First-principles data

Crystal & Functional & Elastic constant C$_{11}$ [GPa] & Elastic constant C$_{12}$ [GPa] & Elastic constant C$_{44}$ [GPa] & expt. \\
\hline
gupeiite (Fe$_3$Si) & r2SCAN & 185 & 169 & 129 & C11 = 232 GPa (single crystal, 293 K, ultrasonic), C12 = 156 GPa (single crystal, 293 K, ultrasonic), C44 = 135 GPa (single crystal, 293 K, ultrasonic) \\